Calculated properties

We ran r²SCAN + SOC on orthorhombic Bi₂SeS₂ (Immm, orthorhombic) (remark: The undoped crystal's own electrons and holes change the coefficient by 10 μV/K or more up to 10¹⁹ per cm³ at 600 K and up to 10²⁰ at 900 K, and the second set's often at heavier doping and lower temperature too. Those values, of which some even have their sign reversed, hang on the gap, and on giving electrons and holes the same relaxation time. r2SCAN usually makes a gap too narrow. HSE06 gives these bands a gap of 0.41 eV) and found that its undoped electrical conductivity over relaxation time along the a axis at 300 K is 0.0024 ×10¹⁸ per Ω m s, its undoped electrical conductivity over relaxation time along the a axis at 600 K is 0.25 ×10¹⁸ per Ω m s, its undoped electrical conductivity over relaxation time along the a axis at 900 K is 1.6 ×10¹⁸ per Ω m s, its b-axis electrical conductivity per relaxation time σ/τ of the undoped material at 300 K is 0.011 ×10¹⁸ per Ω m s, its b-axis electrical conductivity per relaxation time σ/τ of the undoped material at 600 K is 0.66 ×10¹⁸ per Ω m s and its b-axis electrical conductivity per relaxation time σ/τ of the undoped material at 900 K is 3.2 ×10¹⁸ per Ω m s. When monoclinic La₄N₂Te₂S (C2/m, monoclinic) is calculated with HSE06 + SOC, the intrinsic conductivity normalised by the scattering time τ along the axis of highest σ at 600 K is 0.00019 ×10¹⁸ per Ω m s, the intrinsic conductivity normalised by the scattering time τ along the axis of highest σ at 900 K is 0.014 ×10¹⁸ per Ω m s, the σ/τ (no doping, second principal direction, T = 600 K) is 0.00017 ×10¹⁸ per Ω m s, the σ/τ (no doping, second principal direction, T = 900 K) is 0.0095 ×10¹⁸ per Ω m s, the σ3/τ (undoped, 600 K) is 9.6e-05 ×10¹⁸ per Ω m s and the σ3/τ (undoped, 900 K) is 0.0052 ×10¹⁸ per Ω m s. We ran r²SCAN + SOC on monoclinic Li₂SnSe₃ (Cc, monoclinic) and found that its σ/τ at zero doping and T = 900 K is 0.00019 ×10¹⁸ per Ω m s. When tetragonal PbSnTe₂ (P4/mmm, tetragonal) is calculated with r²SCAN + SOC (remark: The undoped crystal's own electrons and holes change the coefficient by 10 μV/K or more up to 10¹⁹ per cm³ at 300 K, up to 10¹⁹ at 600 K and up to 10²⁰ at 900 K, and the second set's often at heavier doping and lower temperature too. Those values hang on the gap, and on giving electrons and holes the same relaxation time. r2SCAN usually makes a gap too narrow. HSE06 gives these bands a gap of 0.04 eV), the undoped electrical conductivity over relaxation time along the a axis at 600 K is 5.0 ×10¹⁸ per Ω m s, the undoped electrical conductivity over relaxation time along the a axis at 900 K is 9.4 ×10¹⁸ per Ω m s, the conductivity-to-relaxation-time ratio (undoped, c direction, 600 K) is 4.9 ×10¹⁸ per Ω m s and the conductivity-to-relaxation-time ratio (undoped, c direction, 900 K) is 9.2 ×10¹⁸ per Ω m s. When W2MoS6 (P3m1) is calculated with HSE06 + SOC, the σ/τ at zero doping and T = 900 K is 0.0013 ×10¹⁸ per Ω m s. We ran r²SCAN + SOC on hexagonal ErAgPb (P-62m, hexagonal) (remark: The undoped crystal's own electrons and holes change the coefficient by 10 μV/K or more up to 10²⁰ per cm³ at 300 K, up to 10²¹ at 600 K and up to 10²¹ at 900 K, and the second set's often at heavier doping and lower temperature too. Those values, of which some even have their sign reversed, hang on the overlap, and on giving electrons and holes the same relaxation time. r2SCAN can close a real gap. In the DFT code and without spin-orbit coupling, HSE06 gives these bands no gap) and found that its undoped electrical conductivity over relaxation time along the a axis at 300 K is 25 ×10¹⁸ per Ω m s, its undoped electrical conductivity over relaxation time along the a axis at 600 K is 25 ×10¹⁸ per Ω m s, its undoped electrical conductivity over relaxation time along the a axis at 900 K is 26 ×10¹⁸ per Ω m s, its conductivity-to-relaxation-time ratio (undoped, c direction, 300 K) is 65 ×10¹⁸ per Ω m s, its conductivity-to-relaxation-time ratio (undoped, c direction, 600 K) is 70 ×10¹⁸ per Ω m s and its conductivity-to-relaxation-time ratio (undoped, c direction, 900 K) is 78 ×10¹⁸ per Ω m s.